When GaAl3As2Sb2 (space group P3m1, No. 156) (applied [0001]–[11-20] shear of +2.25%) is calculated with PET-OMat-S (machine-learned potential), the E_strained − E_unstrained is 1.110 meV/atom and the shear stress is 0.589 GPa.

We ran PET-OMat-S (machine-learned potential) on NaYCo4O8 (space group F-43m, No. 216) (ε_biax = -1% in the (001) plane) and found that its E_strained − E_unstrained is 0.415 meV/atom and its average in-plane stress (tensile positive) is -0.747 GPa.

When wurtzite GaP (space group P63mc) (+2.4% biaxial strain in the (10-10) plane) is calculated with LDA, the E_strained − E_unstrained is 13.38 meV/atom and the average in-plane stress (tensile positive) is 4.318 GPa.

When C (space group Fd-3m) (+2.4% uniaxial strain along [111], other dimensions held) is calculated with MS0, the E_strained − E_unstrained is 11.91 meV/atom and the axial stress under uniaxial loading (tensile positive) is 28.33 GPa.

We ran r²SCAN on ordered PbS0.25Te0.75 (space group P4/mmm, No. 123) (+2% [001] uniaxial strain, lateral dimensions fixed) and found that its E_strained − E_unstrained is 4.380 meV/atom and its axial stress under uniaxial loading (tensile positive) is 2.055 GPa.

We ran PBEsol on Al3PSb2 (space group P3m1, No. 156) (+0.8% axial strain in the [0001] direction) and found that its E_strained − E_unstrained is 0.540 meV/atom and its axial stress under uniaxial loading (tensile positive) is 0.849 GPa.

When BeZn4S3Te2 (space group R3m, No. 160) (ε_biax = +2% in the (10-10) plane, all other strains zero) is calculated with r2SCAN+D3(BJ)-ATM, the E_strained − E_unstrained is 8.311 meV/atom and the average in-plane stress (tensile positive) is 2.918 GPa.

We ran GAM on rock-salt TlCl (space group Fm-3m) (+1% biaxial strain in the (110) plane) and found that its E_strained − E_unstrained is 0.343 meV/atom and its average in-plane stress (tensile positive) is 0.272 GPa.